| compound | functional | remark | result |
|---|---|---|---|
| glassy In0.66Al0.34O1.5 | r2SCAN+rVV10 | a learned potential made the glass | harmonic phonon specific heat at 100 K 0.175 kJ/(kg K); harmonic phonon specific heat at 150 K 0.263 kJ/(kg K); harmonic phonon specific heat at 200 K 0.333 kJ/(kg K); harmonic phonon specific heat at 250 K 0.386 kJ/(kg K); harmonic phonon specific heat at room temperature 0.426 kJ/(kg K); harmonic phonon specific heat at 400 K 0.478 kJ/(kg K) |
| amorphous Si72Ba19Mg9 oxynitride with 59% N | r2SCAN+rVV10 | a learned potential made the glass | harmonic phonon specific heat at 500 K 0.689 kJ/(kg K); harmonic phonon specific heat at 600 K 0.731 kJ/(kg K) |
| amorphous Sn68Zn23Hf9 oxide | r2SCAN+rVV10 | a learned potential made the glass | harmonic phonon specific heat at 500 K 0.442 kJ/(kg K); harmonic phonon specific heat at 600 K 0.456 kJ/(kg K) |
| glassy SiOxNy (O:N = 45:55) | r2SCAN+rVV10 | a learned potential made the glass | harmonic phonon specific heat at 500 K 0.961 kJ/(kg K); harmonic phonon specific heat at 600 K 1.03 kJ/(kg K) |
| glassy HfLaOxNy (Hf:La = 74:26, O:N = 73:27) | r2SCAN+rVV10 | a learned potential made the glass | harmonic phonon specific heat at 500 K 0.308 kJ/(kg K); harmonic phonon specific heat at 600 K 0.317 kJ/(kg K) |
| glassy C0.83N0.09Si0.08 (2.609 g/cc) | r2SCAN+rVV10 | a learned potential made the glass | harmonic phonon specific heat at 500 K 1.18 kJ/(kg K); harmonic phonon specific heat at 600 K 1.32 kJ/(kg K) |
| glassy AlZrOxNy (Al:Zr = 91:9, O:N = 59:41) | r2SCAN+rVV10 | a learned potential made the glass | harmonic phonon specific heat at 500 K 0.907 kJ/(kg K); harmonic phonon specific heat at 600 K 0.956 kJ/(kg K) |
| glassy As0.19Te0.13Se0.37S0.31 | r2SCAN+rVV10 | a learned potential made the glass | harmonic phonon specific heat at 100 K 0.237 kJ/(kg K); harmonic phonon specific heat at 150 K 0.284 kJ/(kg K); harmonic phonon specific heat at 200 K 0.310 kJ/(kg K); harmonic phonon specific heat at 250 K 0.324 kJ/(kg K); harmonic phonon specific heat at room temperature 0.333 kJ/(kg K); harmonic phonon specific heat at 400 K 0.343 kJ/(kg K) |
| glassy Al0.78Y0.22O1.5 | r2SCAN+rVV10 | a learned potential made the glass | harmonic phonon specific heat at 500 K 0.819 kJ/(kg K); harmonic phonon specific heat at 600 K 0.858 kJ/(kg K) |
| glassy In0.71Zn0.29O1.35 | r2SCAN+rVV10 | a learned potential made the glass | harmonic phonon specific heat at 100 K 0.179 kJ/(kg K); harmonic phonon specific heat at 150 K 0.257 kJ/(kg K); harmonic phonon specific heat at 200 K 0.316 kJ/(kg K); harmonic phonon specific heat at 250 K 0.357 kJ/(kg K); harmonic phonon specific heat at room temperature 0.386 kJ/(kg K); harmonic phonon specific heat at 400 K 0.421 kJ/(kg K) |
| glassy Al0.43Y0.38Hf0.19O1.595 | r2SCAN+rVV10 | a learned potential made the glass | harmonic phonon specific heat at 100 K 0.171 kJ/(kg K); harmonic phonon specific heat at 150 K 0.267 kJ/(kg K); harmonic phonon specific heat at 200 K 0.345 kJ/(kg K); harmonic phonon specific heat at 250 K 0.404 kJ/(kg K); harmonic phonon specific heat at room temperature 0.449 kJ/(kg K); harmonic phonon specific heat at 400 K 0.507 kJ/(kg K) |
| amorphous Co62B33Ni5 | r2SCAN | a learned potential made the glass | harmonic phonon specific heat at 100 K 0.216 kJ/(kg K); harmonic phonon specific heat at 150 K 0.323 kJ/(kg K); harmonic phonon specific heat at 200 K 0.394 kJ/(kg K); harmonic phonon specific heat at 250 K 0.442 kJ/(kg K); harmonic phonon specific heat at room temperature 0.475 kJ/(kg K); harmonic phonon specific heat at 400 K 0.515 kJ/(kg K) |
| glassy SiMgOxNy (Si:Mg = 68:32, O:N = 52:48) | r2SCAN+rVV10 | a learned potential made the glass | harmonic phonon specific heat at 500 K 0.997 kJ/(kg K); harmonic phonon specific heat at 600 K 1.06 kJ/(kg K) |
| amorphous Fe82B10Co8 | r2SCAN | a learned potential made the glass | harmonic phonon specific heat at 100 K 0.236 kJ/(kg K); harmonic phonon specific heat at 150 K 0.330 kJ/(kg K); harmonic phonon specific heat at 200 K 0.382 kJ/(kg K); harmonic phonon specific heat at 250 K 0.412 kJ/(kg K); harmonic phonon specific heat at room temperature 0.431 kJ/(kg K); harmonic phonon specific heat at 400 K 0.452 kJ/(kg K) |
| glassy CaO–Al2O3–SiO2–MgO (57.5 mol% CaO, 27.7 mol% Al2O3, 7.9 mol% SiO2, 6.9 mol% MgO) | r2SCAN+rVV10 | a learned potential made the glass | harmonic phonon specific heat at 500 K 0.924 kJ/(kg K); harmonic phonon specific heat at 600 K 0.962 kJ/(kg K) |
| amorphous silicon boron aluminum oxide (B/(Si+B+Al) = 0.33, Al/(Si+B+Al) = 0.3) | r2SCAN+rVV10 | a learned potential made the glass | harmonic phonon specific heat at 100 K 0.285 kJ/(kg K); harmonic phonon specific heat at 150 K 0.443 kJ/(kg K); harmonic phonon specific heat at 200 K 0.580 kJ/(kg K); harmonic phonon specific heat at 250 K 0.696 kJ/(kg K); harmonic phonon specific heat at room temperature 0.794 kJ/(kg K); harmonic phonon specific heat at 400 K 0.945 kJ/(kg K) |